DD-RSH-CAM with spin-orbit coupling predicts that NaLiAs2Se4 (#7) has a calculated E_gap of 1.65 eV.
r²SCAN gives C11b Ti2Pd a basal-plane ρλ of 10.25 10⁻¹⁶ Ω m² and a ρ_0λ along c of 14.30 10⁻¹⁶ Ω m².
GGA-PBEsol gives CoTi3 (P4/mmm) a lowest zone-center optical phonon frequency (negative if imaginary) of 152.8 cm⁻¹.
GGA-PBEsol predicts that B2AsSb (#115) (external pressure of 4 GPa) has a lowest zone-center optical phonon frequency (negative if imaginary) of 152.6 cm⁻¹, an isotropic average of the lattice thermal conductivity tensor at 300 K of 313.0 W/m·K, a phonon thermal conductivity κ_ph in the plane normal to c at 300 K of 360.1 W/m·K, a c-axis lattice thermal conductivity at 300 K of 218.8 W/m·K and a directionally averaged lattice thermal conductivity at 300 K without isotope scattering of 399.2 W/m·K.